According to PET-MAD-S 1.6+D3(BJ) (machine-learned potential), GaAlO<sub>3</sub> (space group R3m) has a volume of the conventional unit cell (hexagonal axes) of 152.5 Å³ and a number of atoms in the cell of 15.
According to r2SCAN+SOC, CuAu (space group P-3m1) has a volume of the conventional unit cell of 59.33 Å³, a number of atoms in the cell of 4 and a volume per atom of 14.83 Å³.
At the r2SCAN+D3(BJ) level, ZnI<sub>2</sub> (space group P4<sub>2</sub>/nmc) shows a volume of the conventional unit cell of 216.7 Å³, a number of formula units Z of 2 and a volume per atom of 36.11 Å³.
According to r2SCAN meta-GGA, TbTl (space group Pm-3m) has a volume of the conventional unit cell (2 atoms) of 54.08 Å³ and a volume per atom of 27.04 Å³.
According to EAM (force field), Ag4Co (space group I4/m) has a volume of the conventional unit cell of 163.2 Å³ and a number of formula units Z of 2.
At the HSE06 hybrid DFT level, CdZn<sub>3</sub>Se<sub>2</sub>Te<sub>2</sub> (space group Cm) shows a volume of the conventional unit cell (16 atoms) of 440.0 Å³.
According to r2SCAN+rVV10, CuScS<sub>2</sub> (space group P3m1) has a volume of the conventional unit cell (Z = 1) of 71.64 Å³.
According to GGA-PBEsol, Ba<sub>4</sub>FeCoO<sub>6</sub> (space group C2/m) has a volume of the conventional unit cell of 389.8 Å³, a number of atoms in the cell of 24 and a volume per atom of 16.24 Å³.
At the r2SCAN meta-GGA level, AgMg<sub>2</sub>AlS<sub>4</sub> (space group I-42m) shows a volume of the conventional unit cell (16 atoms) of 351.7 Å³ and a volume per atom of 21.98 Å³.
According to optB88-vdW, delta-HfN has a volume of the conventional unit cell of 93.94 Å³, a number of formula units Z of 4 and a volume per atom of 11.74 Å³.
According to GGA-PBEsol, Co<sub>3</sub>Cu (space group R-3m) has a volume of the conventional unit cell (hexagonal axes) of 127.6 Å³ and a number of atoms in the cell of 12.
At the r2SCAN meta-GGA level, La<sub>3</sub>ScAl<sub>8</sub> (space group P3m1) shows a volume of the conventional unit cell (Z = 1) of 257.3 Å³ and a volume per atom of 21.44 Å³.